compound; space group; case; theory; remark; result
Pu2SbTe; P4/mmm, #123; -; r2SCAN+rVV10; -; "reflectance (450 nm) 29 %; reflectance (550 nm) 34 %; reflectance (633 nm) 34 %; reflectance (650 nm) 34 %"
CaNa2Se2; P-3m1; -; PBEsol+D3(BJ); -; mean electron effective mass 0.21 electron masses
wurtzite GaSb; -; hole transport; HSE06+SOC; -; highest power factor over relaxation time (with a coefficient of at least 100 microvolt per K, 300 K) 2.1 ×10¹⁰ W/(m K² s)
BaC2S2O6F6; C2/c, #15; hole transport; HSE06+SOC; The holes are so heavy that they may hop rather than move in bands, which the calculation assumes; "Seebeck coefficient at 300 K (doping 1e+18 per cm³) 761 μV/K; Seebeck coefficient at 300 K (doping 1e+19 per cm³) 563 μV/K; Seebeck coefficient at 300 K (doping 1e+20 per cm³) 364 μV/K; Seebeck coefficient at 300 K (doping 1e+21 per cm³) 165 μV/K"
C26H34N2O4; P1, #1; -; r2SCAN+rVV10; -; distance to the next valence band 0.01 eV
KGeON; Pca2_1, #29; -; r²SCAN; -; "energy above hull 0.0 meV/atom; cohesive energy 4.26 eV/atom; density 3.88 g/cm³"
AlGa3In4Se8; P-42m, #111; neutral Al-on-In antisite defect, 32 atoms/cell; r²SCAN; -; "mean outward shift of the defect site's first shell of neighbours -0.165 Å; largest shift of a host atom 0.203 Å"
AcScB2O6; R-3, #148; -; r2SCAN+SOC; -; "valence spin splitting 0.00 meV; valence spin splitting coefficient α 0.00 eV Å; conduction spin splitting 0.00 meV; conduction spin splitting coefficient α 0.00 eV Å"